formula	symmetry	functional	result
C1 Ni1 Sr1	I4/mmm	r2SCAN	volume of the conventional unit cell 226.8 Å³; number of formula units Z 4
ScTa2Ru2	Cmcm	r2SCAN	volume of the conventional unit cell (20 atoms) 328.6 Å³
Zr2WRu3Si3	Amm2	PET-OMat-S (machine-learned potential)	volume of the conventional unit cell 276.6 Å³; number of formula units Z 2
ordered Hf₀.₂₅Ti₀.₂₅Zr₀.₅O₂	P4̄2m	PET-OMat-S (machine-learned potential)	volume of the conventional unit cell (12 atoms) 132.6 Å³
Ca3 F8 Mg1	Pm3̄m	PET-MAD-S 1.6 (machine-learned potential)	volume of the conventional unit cell (12 atoms) 150.8 Å³
Bi1 F1 O3 Te1	P2₁/c	r2SCAN+D4	volume of the conventional unit cell 364.6 Å³; number of formula units Z 4
Al4SiO8	C2/m	PET-OMat-S+D3(BJ) (machine-learned potential)	volume of the conventional unit cell (Z = 2) 249.4 Å³
Ca4 Li1 Mg2 S8 Y1	C2/m	r2SCAN	volume of the conventional unit cell 674.2 Å³; number of atoms in the cell 32; volume per atom 21.07 Å³
ordered Si₀.₅Ge₀.₅	Pmma	PBEsol	volume of the conventional unit cell (4 atoms) 85.77 Å³
Ba1 Cu1 Ge1 In2	I4mm	r2SCAN	volume of the conventional unit cell (10 atoms) 243.8 Å³
Ba12 Hf1 O20	I4/mmm	r2SCAN	volume of the conventional unit cell (Z = 2) 1200 Å³
Mo1 N1	P6₃/mmc	vdW-DF2	volume of the conventional unit cell 87.07 Å³; number of formula units Z 4; volume per atom 10.88 Å³